Computed values

| formula | space group | method | remark | result |
|---|---|---|---|---|
| lithium copper tantalum sulfide (LiCu$_{2}$TaS$_{4}$) | P$\bar{4}$2m | HSE | - | unit cell volume (Z = 1) 189.4 Å³; volume per atom 23.68 Å³ |
| ZnFeCr3AlSe8 | R3m | r²SCAN | not the ground state | unit cell volume (hexagonal axes, 42 atoms) 879.7 Å³; volume per atom 20.94 Å³ |
| Cr$_{5}$Co$_{3}$ intermetallic | Cmmm | GGA-PBEsol | - | unit cell volume (16 atoms) 172.0 Å³; volume per atom 10.75 Å³ |
| AgIn$_{5}$ intermetallic | Cmmm | GGA-PBEsol | - | unit cell volume (Z = 2) 282.6 Å³ |
| gold tin antimonide (Au$_{2}$SnSb) | R$\bar{3}$m | PET-OMat-S (machine-learned potential) | doubtful: it relaxed to a cell whose proportions differ from the given one's by over 8% | unit cell volume (hexagonal axes, Z = 3) 284.8 Å³ |
| yttrium niobium fluoride (YNbF$_{6}$) | P$\bar{1}$ | r²SCAN | - | unit cell volume 475.2 Å³; number of formula units Z 4 |
| ordered Sc$_{0.5}$Al$_{0.5}$N | Cmmm | r²SCAN | - | unit cell volume 205.4 Å³; number of atoms in the cell 16 |
| vanadium tantalum silicide (VTa$_{2}$Si$_{2}$) | P4/mbm | r²SCAN | - | unit cell volume (10 atoms) 148.3 Å³ |